First-principles data

compound & functional & remark & result \\
\hline
Fm-3m CaF2(111) on P63/mmc WS2(0001) & r2SCAN+rVV10 & - & work of separation W$_{sep}$ 0.25 J m-2; shortest nearest-neighbour distance across the interface 2.98 Å; interface dipole Δ 0.13 eV \\
orthorhombic ScAlN$_2$ (010) [wurtzite (10-10)] on a monoclinic zinc metavanadate (001) substrate & r2SCAN+rVV10 & - & work of separation W$_{sep}$ 2.13 J m-2; shortest nearest-neighbour distance across the interface 1.89 Å; interface dipole Δ -2.14 eV \\
tetragonal hafnium oxide (100) on a monoclinic bismuth vanadate (010) substrate, lattice match 2 & r2SCAN+rVV10 & - & work of separation W$_{sep}$ 1.09 J m-2; shortest nearest-neighbour distance across the interface 2.12 Å; interface dipole Δ -0.799 eV \\
tetragonal V$_3$B$_2$ (100) on a tetragonal neodymium oxytelluride (103) substrate & r2SCAN+rVV10 & this method failed a lab check: work of separation & work of separation W$_{sep}$ 1.91 J m-2 \\